Computed values

HSE06 run on quartz (silicon(IV) oxide) (P3221, no. 154), substitutional F on the O site neighboring an O vacancy (remark: shallow levels aren't counted) finished: most negative thermodynamically stable charge state = -1 e
HSE06 run on HfZrO4 (Pc), vacancy of Zr next to interstitial H, an ordered alloy (remark: v_Zr–H_i(-5) may not be converged; shallow levels aren't counted) finished: most negative thermodynamically stable charge state = -5 e